tetragonal Ag3Sc2 (space group #139) by DFT-PBEsol → mean atomic volume 18.6 A^3/atom